| Crystal | Space group | Method | Result |
|---|---|---|---|
| Rb3Li2F6 | Fmmm | DFT-r2SCAN | cell volume (Z = 4) 710.2 Å³ |
| orthorhombic Y₄CS₂ | Cmmm, no. 65 | r2SCAN+SOC | cell volume 317.8 Å³; number of atoms in the cell 14 |
| monoclinic CeAsO₃ | P2₁/c, no. 14 | r2SCAN+rVV10 | cell volume (Z = 8) 564.0 Å³; volume per atom 14.10 Å³ |
| tetragonal AgInZnSiTe₄ | I4̄, no. 82 | DFT-HSE06 | cell volume 534.9 Å³; number of formula units Z 2 |
| rhombohedral magnesium zinc sulfide MgZnS₂ | R3m, no. 160 | DFT-r2SCAN | cell volume (hexagonal axes, 12 atoms) 253.2 Å³; volume per atom 21.10 Å³ |
| Li2MgGeSe4 | I-42m | DFT-r2SCAN | cell volume (16 atoms) 384.3 Å³ |
| cubic Li₄Br₃Cl | Pm3̄m, no. 221 | LAK | cell volume 159.2 Å³; number of formula units Z 1; volume per atom 19.90 Å³ |
| rhombohedral BaPt₂Al intermetallic | R3̄m, no. 166 | DFT-r2SCAN | cell volume (hexagonal axes, Z = 3) 282.2 Å³ |
| Sb2S3 | P-1 | PET-OMat-S+D3(BJ) (machine-learned potential) | cell volume (Z = 4) 518.9 Å³ |
| rhombohedral CaPbSn intermetallic | R3m, no. 160 | DFT-r2SCAN | cell volume (hexagonal axes) 294.4 Å³; number of formula units Z 3 |
| orthorhombic Sr₂AgAuNi₂Si₄ | C222, no. 21 | r2SCAN+rVV10 | cell volume (Z = 2) 359.1 Å³ |
| La3Te4 | I-43d | DFT-PBEsol | cell volume 863.8 Å³; number of formula units Z 4; volume per atom 30.85 Å³ |
| tetragonal yttrium chromate(V) | I4₁/a, no. 88 | DFT-PBE | cell volume (Z = 4) 288.1 Å³ |
| rhombohedral copper antimony ditelluride | R3̄m, no. 166 | DFT-PBEsol | cell volume (hexagonal axes, 12 atoms) 295.0 Å³; volume per atom 24.58 Å³ |
| cubic titanium germanide Ti₇Ge | Pm3̄, no. 200 | PET-OMat-S (machine-learned potential) | cell volume (Z = 1) 134.6 Å³ |
| tetragonal cobalt mercury selenocyanate | I4̄, no. 82 | DFT-r2SCAN | cell volume 619.6 Å³; number of atoms in the cell 28; volume per atom 22.13 Å³ |